At the r2SCAN+rVV10 (on a learned potential's structures, which DFT didn't relax again where its forces were small, with any size correction from that potential's own relaxations) level, trigonal lithium hexafluoroplumbate (space group P-31m) (ion: Li, by: vacancy, directions: 1) shows a Li migration energy Em (vacancy mechanism) of 0.50 eV.